{"compound": "trigonal Cs4Co2Fe2O9", "space_group": "P-3, No. 147", "method": "r2SCAN+rVV10", "net magnetic moment [μB/formula unit]": 0.00}
{"compound": "tetragonal Nd2Ni2In", "space_group": "P4/mbm, No. 127", "method": "r2SCAN", "remark": "4f moments left out", "magnetic moment per formula unit [μB]": 0.00}
{"compound": "cubic CoBe4Ga", "space_group": "F-43m, No. 216", "method": "r2SCAN", "net moment [μB/formula unit]": 0.00}
{"compound": "orthorhombic RbCrPbO4", "space_group": "Pnma, No. 62", "method": "PBE+U", "remark": "another spin order may be lower", "net moment [μB/formula unit]": 1.00}
{"compound": "tetragonal RaCe2MnS5", "space_group": "I4/mcm, No. 140", "method": "r2SCAN", "net moment per formula unit [μB]": 2.00}
{"compound": "hexagonal LiNiAs", "space_group": "P63/mmc, No. 194", "method": "PBE", "magnetic moment [μB/formula unit]": 0.00}
{"compound": "orthorhombic TaVIr2O8", "space_group": "Immm, No. 71", "method": "LDA", "total magnetic moment per formula unit [μB]": 0.00}
{"compound": "cubic K7LiSi8", "space_group": "Pa-3, No. 205", "method": "r2SCAN+rVV10", "total magnetic moment [μB/formula unit]": 0.00}